Calculated properties

Within r2SCAN, Mg2Zr2GaAl in P-6m2 is found to have a Zr 4d orbital occupancy per atom of 3.3, a barycentre of the filled part of the Zr 4d band referenced to the Fermi energy of -1.65 eV, a Ga 4s orbital occupancy per atom of 1.3, a barycentre of the filled part of the Ga 4s band referenced to the Fermi energy of -6.68 eV, a Ga 4p orbital occupancy per atom of 3.0 and a barycentre of the filled part of the Ga 4p band referenced to the Fermi energy of -2.28 eV.

orthorhombic Hf-Ga-Al compound Hf₂Ga₃Al in Cmmm, No. 65 was studied in r2SCAN, where its Al 3p orbital occupancy per atom equals 2.0 and its barycentre of the filled part of the Al 3p band referenced to the Fermi energy equals -4.01 eV.

orthorhombic FrZnCmTe₃ in Cmcm, No. 63 was studied in r²SCAN+rVV10, where its Zn 3d orbital occupancy per atom equals 10, its Zn 3d-band center vs. VBM (occupied states) equals -6.85 eV, its Cm 6d electron count per atom (filled states) equals 2.0, its Cm 5f electron count per atom (filled states) equals 7.2, its ε_5f − E_VBM (Cm, occupied states) equals -3.11 eV and its Te 5s orbital occupancy per atom equals 1.8.

hexagonal Ti₆Ge₂As in P-62m, No. 189 was studied in r2SCAN, where its Ti 3d orbital occupancy per atom equals 3.0, its barycentre of the filled part of the Ti 3d band referenced to the Fermi energy equals -1.57 eV, its Ge 4s orbital occupancy per atom equals 1.4, its barycentre of the filled part of the Ge 4s band referenced to the Fermi energy equals -9.17 eV, its Ge 4p orbital occupancy per atom equals 3.3 and its barycentre of the filled part of the Ge 4p band referenced to the Fermi energy equals -3.03 eV.

Within r2SCAN, tetragonal beryllium chloride BeCl₂ in I4₁/acd, No. 142 is found to have a Cl 3p orbital occupancy per atom of 5.3 and a Cl 3p-band center vs. VBM (occupied states) of -1.54 eV.

Within r²SCAN+rVV10, orthorhombic barium tin arsenide Ba₅Sn₂As₆ in Pbam, No. 55 is found to have a Ba 5p orbital occupancy per atom of 6.0, a Ba 5p-band center vs. VBM (occupied states) of -13.27 eV, a Sn 5s orbital occupancy per atom of 1.3, a Sn 5s-band center vs. VBM (occupied states) of -7.79 eV, a Sn 5p orbital occupancy per atom of 2.4 and an As 4s orbital occupancy per atom of 1.8.

tetragonal Fe-Co-Rh compound FeCoRh₂ in I-4m2, No. 119 was studied in r2SCAN, where its Fe 3d orbital occupancy per atom equals 6.5, its barycentre of the filled part of the Fe 3d band referenced to the Fermi energy equals -3.22 eV, its Co 3d orbital occupancy per atom equals 7.6, its barycentre of the filled part of the Co 3d band referenced to the Fermi energy equals -2.82 eV, its Rh 4d orbital occupancy per atom equals 8.4 and its barycentre of the filled part of the Rh 4d band referenced to the Fermi energy equals -2.78 eV.

Within r2SCAN, Y2PdPt4Al3 in P-4m2 is found to have an Y 4d orbital occupancy per atom of 1.9, a barycentre of the filled part of the Y 4d band referenced to the Fermi energy of -2.92 eV, a Pd 4d orbital occupancy per atom of 9.3, a barycentre of the filled part of the Pd 4d band referenced to the Fermi energy of -3.10 eV, a Pt 5d orbital occupancy per atom of 9.0 and a barycentre of the filled part of the Pt 5d band referenced to the Fermi energy of -3.90 eV.

rhombohedral strontium aluminum germanide SrAl₃Ge₃ in R-3, No. 148 was studied in r2SCAN, where its Al 3p orbital occupancy per atom equals 1.9, its barycentre of the filled part of the Al 3p band referenced to the Fermi energy equals -4.06 eV, its Ge 4s orbital occupancy per atom equals 1.4, its barycentre of the filled part of the Ge 4s band referenced to the Fermi energy equals -7.89 eV, its Ge 4p orbital occupancy per atom equals 3.2 and its barycentre of the filled part of the Ge 4p band referenced to the Fermi energy equals -2.15 eV.

Within r2SCAN, SrRh2GaSn in P4/nmm is found to have a Sn 5s orbital occupancy per atom of 1.4, a barycentre of the filled part of the Sn 5s band referenced to the Fermi energy of -7.98 eV, a Sn 5p orbital occupancy per atom of 2.9 and a barycentre of the filled part of the Sn 5p band referenced to the Fermi energy of -3.05 eV.

Within r2SCAN, rhombohedral rubidium lithium neptunium oxide Rb₂LiNp₃O₁₂ in R-3m, No. 166 is found to have a Rb 4p orbital occupancy per atom of 6.0, a Rb 4p-band center vs. VBM (occupied states) of -9.56 eV, a Np 6d orbital occupancy per atom of 1.7, a Np 6d-band center vs. VBM (occupied states) of -3.53 eV, a Np 5f orbital occupancy per atom of 3.5 and a Np 5f-band center vs. VBM (occupied states) of -2.22 eV.

Within r2SCAN, Th2CuSi3 in P-6m2 is found to have a Si 3p orbital occupancy per atom of 2.8 and a barycentre of the filled part of the Si 3p band referenced to the Fermi energy of -3.48 eV.